First-principles data

Within DD-RSH-CAM, W(i) in zincblende CdS (remark: further charges may be stable) is found to have a zero-phonon line for electron capture in charge state +4 of 1.52 eV, a structural relaxation energy after a defect of charge +4 captures an electron of 0.40 eV, a ⟨ħω⟩ (e⁻ capture, initial q = +4) of 28 meV, a lower bound on the Huang–Rhys factor S for electron capture in charge state +4 of 14.1, a classical energy barrier to non-radiative electron capture by the defect in charge state +4 of 0.80 eV and a peak emission energy E_em for electron capture at charge +4 (if radiative) of 1.12 eV.

Ge2Se8SiSn in P-4, tetragonal ((100) biaxial strain, ε = -1%) was studied in PBEsol, where its volume equals 27 Å³ per atom.